First-principles data

Sr₂MgAlIn₂ (space group Cm, #8), uniaxially strained by +2.25% along [010], zero transverse strain; PET-OMAD-S (machine-learned potential); frequency of the lowest Γ-point optical mode (negative values denote imaginary frequencies): 69.04 cm-1
NaS₂ (space group I-42d, #122); r²SCAN; formation energy relative to the convex hull: 0.0 meV/atom; atomisation energy per atom: 3.04 eV per atom; ρ: 2.13 g/cc; vs measured: density = 2.08 g/cm³
YAg₆Zn₆ (space group Immm, #71); r²SCAN; ρ × λ (worst axis): 16.7 ×10⁻¹⁶ Ω m²
Cd₃Cu₂ZnO₆ (space group C2, #5); GGA-PBEsol; ρ: 5.225 g/cc; average nearest-neighbor distance ⟨dNN⟩: 2.005 angstrom; unit-cell parameter a: 8.178 angstrom; lattice constant b: 8.395 angstrom; cell parameter along the c axis: 5.804 angstrom; cell angle beta (conventional cell): 93.55 °
Sr3CaSO3 (space group Pm-3m); HSE06; highest Γ-point phonon frequency of the simulation cell: 358.2 cm-1
RbUO3 (space group Pm-3m); HSE06; theoretical direct band gap: 3.75 eV
niocalite Ca₇NbSi₄O₁₇F; r²SCAN (remark: signs depend on the cell's orientation); piezoelectric tensor component e11: -0.18 C/m2; piezoelectric tensor component e12: 0.15 C/m2; piezoelectric tensor component e13: -0.02 C/m2; piezoelectric tensor component e15: 0.67 C/m2; piezoelectric tensor component e24: 0.03 C/m2; piezoelectric tensor component e26: 0.12 C/m2
a-Fe₇₇P₁₆C₇; r²SCAN (remark: a learned potential made the glass); constant-volume specific heat (harmonic approximation, 100 K): 0.247 J g⁻¹ K⁻¹; constant-volume specific heat (harmonic approximation, 150 K): 0.344 J g⁻¹ K⁻¹; constant-volume specific heat (harmonic approximation, 200 K): 0.399 J g⁻¹ K⁻¹; constant-volume specific heat (harmonic approximation, 250 K): 0.432 J g⁻¹ K⁻¹; constant-volume specific heat (harmonic approximation, 300 K): 0.453 J g⁻¹ K⁻¹; constant-volume specific heat (harmonic approximation, 400 K): 0.476 J g⁻¹ K⁻¹
rock-salt ScSb; HSE06+SOC; intrinsic thermopower at 300 K with a scattering rate proportional to the density of states: -1 μV K⁻¹; intrinsic thermopower at 600 K with a scattering rate proportional to the density of states: -2 μV K⁻¹; intrinsic thermopower at 900 K with a scattering rate proportional to the density of states: -3 μV K⁻¹
Na₅MnO₄ (space group Pmn2₁, #31); r2SCAN+U; modulus of elasticity in shear: 30.9 GPa; Young's modulus: 78.9 GPa; Poisson's ratio (μ): 0.28; ρ: 2.91 g/cc; bulk modulus: 58.8 GPa; AU: 0.20
α-V₂O₅ (space group Pmmn, #59), O-site vacancy (v_O), crystallographic site 4e, x/a = 0.25, y/b = 0.1, z/c = 0.49; DD-RSH-CAM (remark: further charges may be stable); charge-state transition level (+2/+1) under the CBM: 2.85 eV
Ti3FeN (space group Cmcm); GGA-PBEsol (remark: without LO-TO splitting); highest phonon wavenumber at q = 0 (without LO–TO splitting): 558 cm-1
Cu₂MgSiSe₄ (space group I-42m, #121); r²SCAN (remark: signs depend on the cell's orientation); electronic contribution to the Pockels coefficient r41: 1.23 pm/V; electronic contribution to the Pockels coefficient r63: 1.36 pm/V
Pt₂Ga₃ (space group P-3m1, #164); r²SCAN; r2SCAN resistivity of a square wire of width 8 nm at 300 K: 32.1 μΩ-cm
Co₆Ni₃Ir (space group P2₁/m, #11); r²SCAN; DOS at EF: 0.62 per eV per atom
NaCd₂GaS₄ (space group I-42m, #121); r²SCAN; shortest Ga–S bond length: 2.28 angstrom; shortest Cd–S bond length: 2.55 angstrom; shortest Na–S bond length: 2.72 angstrom
Ti2Fe2RhPtAl2 (space group P-4m2); r²SCAN; d(log moment)/d(log volume): 4.49; bulk modulus: 174 GPa
Ti3InN (space group Pm-3m); LAK (remark: doubtful: it includes the strain energy of another functional's geometry); E_f: -0.84 eV per atom
AuBiOTe (space group Cmme, #67), under 3 GPa; PET-MAD-S 1.6 (machine-learned potential); frequency of the lowest Γ-point optical mode (negative values denote imaginary frequencies): 23.97 cm-1
Ti₂SiGeO₈ (space group I-4m2, #119), lattice parameters set to Sn₂SiGeO₈ values; B3PW91; theoretical minimum vertical band gap: 4.120 eV
AgCd₂AlTe₄ (space group I-42m, #121), +3% (001) biaxial strain, out-of-plane dimension fixed; r²SCAN; frequency of the lowest Γ-point optical mode (negative values denote imaginary frequencies): 36.52 cm-1
Fe₂MnGa (space group Immm, #71); r²SCAN; magnetisation μ0M: 1.92 T; spin polarisation P(EF): -41 %
Ba6Sc2Al4O15 (space group P2/c); r²SCAN; root mean square displacement (RMSD) of Ba along the crystallographic a axis at 298 K: 0.080 angstrom; √⟨u_b²⟩ of Ba at 298 K: 0.084 angstrom; u_rms,∥c(Ba, 298 K): 0.086 angstrom; root mean square displacement (RMSD) of Sc along the crystallographic a axis at 298 K: 0.104 angstrom; √⟨u_b²⟩ of Sc at 298 K: 0.060 angstrom; u_rms,∥c(Sc, 298 K): 0.063 angstrom
Na2TlCeSe4 (space group P2/m); r2SCAN+rVV10; electric field gradient Vzz at Tl: 9.12 ×10²¹ V/m²; EFG asymmetry (Tl): 0.23